DFT results

When monoclinic Ge4Mo3U2 in P21/c is calculated with DFT-r2SCAN, the cell volume V (18 atoms) is 323.8 Å³ and the volume per atom is 17.99 Å³.
We ran PBE+U on rhombohedral Mn2O14Sb3Y3 in R-3m and found that its unit cell volume (hexagonal axes) is 842.8 Å³, its number of formula units Z is 3 and its volume per atom is 12.77 Å³.